When BaAuIn₂Ge (I4mm, #107) is calculated with r2SCAN+SOC, the volume of the unit cell is 257.8 Å³ and the number of atoms in the cell is 10.
When Zr₂MoSi₆ (C222, #21) is calculated with PET-OMat-S (machine-learned potential), the volume of the unit cell (Z = 2) is 279.3 Å³.
We ran PW91 on Ba₃SrNb₂O₉ (P3̄m1, #164) and found that its volume of the unit cell (15 atoms) is 241.2 Å³.
When cubic perovskite PbSnO3 (Pm-3m) is calculated with DFT-LDA, the volume of the unit cell (Z = 1) is 65.83 Å³ and the volume per atom is 13.17 Å³.
We ran PET-OMat-S (machine-learned potential) on Ti₃VO₈ (C2/m, #12) and found that its volume of the unit cell is 254.7 Å³, its number of atoms in the cell is 24 and its volume per atom is 10.61 Å³.
We ran PBEsol+D3(BJ) on C15 ScIr₂ and found that its volume of the unit cell is 383.1 Å³ and its number of formula units Z is 8.
When CaTlInPbBr6 (R3) is calculated with SevenNet-0 (machine-learned potential), the volume of the unit cell (hexagonal axes) is 1135 Å³ and the number of formula units Z is 3.
We ran r2SCAN meta-GGA on UB₄ (uranium tetraboride) (P4/mbm, #127) and found that its volume of the unit cell (20 atoms) is 202.0 Å³ and its volume per atom is 10.10 Å³.
When CuCrP₂Se₆ (CCPSe) (C2, #5) is calculated with r2SCAN+rVV10, the volume of the unit cell is 443.4 Å³ and the number of atoms in the cell is 20.
When tetragonal iron hemiboride (I4/mcm, #140) is calculated with revTPSS, the volume of the unit cell is 104.9 Å³ and the number of atoms in the cell is 12.
When MgGeTeO6 (P42nm) is calculated with HSE06 hybrid DFT, the volume of the unit cell (Z = 2) is 184.1 Å³.
We ran SevenNet-l3i5 (machine-learned potential) on ZrNb9 (P4/mmm) and found that its volume of the unit cell is 188.1 Å³ and its number of atoms in the cell is 10.
We ran GGA-PBEsol on Ti2Te (C2/m) and found that its volume of the unit cell is 470.9 Å³ and its number of formula units Z is 8.
When Ti6WO12 (R-3) is calculated with GGA-PBEsol, the volume of the unit cell (hexagonal axes) is 579.5 Å³ and the number of atoms in the cell is 57.
When chalcopyrite zinc germanium diarsenide (I4̄2d, #122) is calculated with r2SCAN meta-GGA, the volume of the unit cell is 360.5 Å³ and the number of formula units Z is 4.
When Ta₃O₂ (Aem2, #39) is calculated with HSE06 hybrid DFT, the volume of the unit cell (Z = 8) is 567.6 Å³.